DFT results

formula  space group  system  method  remark  result  experiment
orthorhombic CrKS3  Immm  -  r²SCAN+rVV10 shifted to the HSE06 gap  -  calculated onset above band gap 0.44 eV; onset of direct absorption at 10 per μm 2.51 eV; direct absorption at 589 nm 0.035 per μm; efficiency of an ideal solar cell 0.5 μm thick by direct absorption 14.3 %  -
Sr3B6O11F2  P21  -  r²SCAN  -  elastic constant (C11) 173 GPa; elastic constant (C12) 43.7 GPa; elastic constant (C13) 82.2 GPa; elastic constant (C22) 218 GPa; elastic constant (C23) 67.4 GPa; elastic constant (C33) 97.1 GPa  -
Ba2SeS  R-3m  interstitial Se  r²SCAN+rVV10 with HSE06 band edges  -  transition level above valence band (+2/0) 0.64 eV; transition level below conduction band (+2/0) 2.27 eV  -
orthorhombic SnSr2  Pnma  substitutional sodium impurity at the strontium site (NaSr), 4c site (0.15, 0.25, 0.57), most favorable growth conditions for this defect  r²SCAN with HSE06 band edges  -  formation energy with Fermi level in mid gap 0.14 eV  -
Tl2AlH5  P4/mmm  -  HSE06  -  formation energy 0.16 eV per atom  -
trigonal V2InCl6  P-31m  -  r²SCAN+U+rVV10  -  states at the Fermi level per eV per atom of its element (In 5s) 0.18; states at the Fermi level per eV per atom of its element (In 5p) 0.001; states at the Fermi level per eV per atom of its element (V 3d) 0.020; states at the Fermi level per eV per atom of its element (Cl 3p) 0.021  -
R32 Ni3Se2(10-11) on a P42/m PdS(001) substrate  -  -  r²SCAN+rVV10  -  shortest distance across 2.13 Å; interface dipole -0.761 eV  -
monoclinic CuAl2P4O14  P21/c  -  r²SCAN+U  -  electrons per atom (filled shells, O 2p) 5.1; band centre from the valence band top (filled shells, O 2p) -3.19 eV  -
Co7Ni5  Pmm2  neutral Ni vacancy (next to 5 Co and 7 Ni), 36-atom cell  HISS  doubtful: the cells may be in different spin or electronic states, so their differences needn't come from the stated change  density of states within about 0.4 eV of the Fermi level 0.217 states/eV per atom; spin polarisation near the Fermi level -2.80 %; net spin moment of the cell 52.77 μB; largest spin moment on one atom 2.157 μB  -
cotunnite-type SnCl2  Pnma  -  r²SCAN+rVV10  -  cohesive energy 3.25 eV per atom  cohesive energy = 870.6 kJ/mol (standard enthalpy of atomisation at 298 K)
tetragonal Zn4Ag4Cu  I4/mmm  constrained to the AuAg4Zn4 lattice  HSE06  -  calculated band gap 0.00 eV  -
triclinic Rb2MgWO10As2  P1  -  r²SCAN  -  formation energy -2.06 eV per atom  -
RbInThCl6  P-31c  -  r²SCAN+rVV10  -  energy above hull 86 meV/atom; cohesive energy 4.10 eV/atom; density 3.42 g/cm³; formation energy with spin-orbit coupling -2.131 eV/atom  -
monoclinic Y7LaO12  C2/c  hydrogen interstitial (H_i), in the growth regime where the defect forms most readily  r²SCAN with HSE06 band edges  further charges may be stable  formation energy with Fermi level in mid gap 0.83 eV  -
orthorhombic CoReY  Imma  -  r²SCAN  -  largest atomic moment 1.59 μB; magnetisation 0.00 T; size of the spin polarisation at Fermi level 0.00 %; lead of parallel spins over the best other order -10 meV per magnetic atom  -
tetragonal V2YLaO8  I-4m2  external pressure of 3 GPa  HSE06  -  volume 13.9 Å³ per atom  -